Calculated properties

AgGa₄Sn (space group C2/m) by r2SCAN => calculated band gap with spin-orbit coupling 0.00 eV
C₁₆H₈Br₆IS₁₂ (space group P-1) by r²SCAN+rVV10 => calculated band gap with spin-orbit coupling 0.00 eV